Crystal & Symmetry & Theory & Result \\
\hline
CsAcS₂ & No. 166 & DFT (PBEsol) & volume of the conventional unit cell (hexagonal axes, 12 atoms) 405.6 Å³ \\
TaSn2Se4Te2 & P3m1 & rev-vdW-DF2 & volume of the conventional unit cell 236.6 Å³; number of atoms in the cell 9 \\
Nb₂MnAl₅ & No. 115 & r2SCAN meta-GGA & volume of the conventional unit cell (8 atoms) 126.9 Å³ \\
Ca₂MgRh₃ & No. 194 & r2SCAN+rVV10 & volume of the conventional unit cell (12 atoms) 219.5 Å³ \\
V₃Re₄N₆ & No. 187 & DFT (PBEsol) & volume of the conventional unit cell (13 atoms) 126.1 Å³ \\
Sr₂AuReO₆ & No. 14 & r2SCAN meta-GGA & volume of the conventional unit cell (20 atoms) 324.0 Å³ \\
AgCuAuSn & No. 47 & r2SCAN+rVV10 & volume of the conventional unit cell 68.22 Å³; number of formula units Z 1; volume per atom 17.05 Å³ \\
vacancy-ordered double perovskite cesium tellurium iodide & - & r2SCAN+rVV10 & volume of the conventional unit cell 1595 Å³; number of atoms in the cell 36; volume per atom 44.30 Å³ \\
HfPdZn2 & F-43m & MACE-MPA-0 (machine-learned potential) & volume of the conventional unit cell (16 atoms) 261.3 Å³ \\
Ta₂Nb₃Pd & No. 65 & HSE06 hybrid DFT & volume of the conventional unit cell 208.3 Å³; number of formula units Z 2; volume per atom 17.36 Å³ \\
BiScS₃ & No. 11 & r2SCAN meta-GGA & volume of the conventional unit cell (10 atoms) 258.1 Å³ \\
perovskite terbium scandate & - & HSE06 hybrid DFT & volume of the conventional unit cell 245.8 Å³; number of atoms in the cell 20 \\
Y₂GeCl₂ & No. 166 & r2SCAN+rVV10 & volume of the conventional unit cell (hexagonal axes, 15 atoms) 394.5 Å³ \\
MgWO₄ (magnesium tungstate) & No. 65 & r2SCAN+U & volume of the conventional unit cell 132.8 Å³; number of atoms in the cell 12; volume per atom 11.07 Å³ \\
Sr2SnO4 & P42/ncm & r2SCAN meta-GGA & volume of the conventional unit cell (Z = 4) 416.6 Å³ \\
ordered Ga₀.₇₅Al₀.₂₅N & No. 160 & DFT (PBEsol) & volume of the conventional unit cell (hexagonal axes, 24 atoms) 267.6 Å³ \\
CaSr₂RhO₅ & No. 71 & DFT (PBEsol) & volume of the conventional unit cell 251.7 Å³; number of atoms in the cell 18; volume per atom 13.98 Å³ \\
VNbCN & No. 156 & SevenNet-0 (machine-learned potential) & volume of the conventional unit cell 41.70 Å³; number of formula units Z 1 \\
AgSeS & No. 31 & r2SCAN meta-GGA & volume of the conventional unit cell 130.9 Å³; number of formula units Z 2; volume per atom 21.82 Å³ \\
NbNi3B4 & P63/m & DFT (PBE) & volume of the conventional unit cell (16 atoms) 145.3 Å³ \\
Sr₂Au₂Sb & No. 71 & DFT (PBEsol) & volume of the conventional unit cell (Z = 2) 266.0 Å³; volume per atom 26.60 Å³ \\
LaCu2Ga2 & P4/nmm & HSEsol & volume of the conventional unit cell 180.5 Å³; number of formula units Z 2 \\
Na2NbSbO6 & R3 & r2SCAN meta-GGA & volume of the conventional unit cell (hexagonal axes) 388.2 Å³; number of formula units Z 3 \\
α-quartz-type beryllium fluoride & - & r2SCAN+rVV10 & volume of the conventional unit cell 94.14 Å³; number of formula units Z 3 \\
MgRh₂In & No. 123 & PET-OMat-S (machine-learned potential) & volume of the conventional unit cell (Z = 1) 64.25 Å³; volume per atom 16.06 Å³ \\
CoNiGeSi & P21 & PET-OMat-S (machine-learned potential) & volume of the conventional unit cell (8 atoms) 95.63 Å³ \\
Zr₄V₃Mn₅ & No. 38 & r2SCAN meta-GGA & volume of the conventional unit cell 396.0 Å³; number of formula units Z 2; volume per atom 16.50 Å³ \\
Cu5AuAs2 & I4/mmm & DFT (PBEsol) & volume of the conventional unit cell 379.6 Å³; number of atoms in the cell 16 \\
Te₂Se & No. 186 & DFT-LDA & volume of the conventional unit cell 167.7 Å³; number of formula units Z 2 \\
Ce2AcCuN4 & Cmcm & r2SCAN meta-GGA & volume of the conventional unit cell (Z = 4) 495.0 Å³ \\
EuNi₄Cu & No. 194 & r2SCAN meta-GGA & volume of the conventional unit cell (12 atoms) 166.7 Å³ \\
Au₃Cu & No. 166 & EAM (force field) & volume of the conventional unit cell (hexagonal axes, Z = 3) 184.4 Å³ \\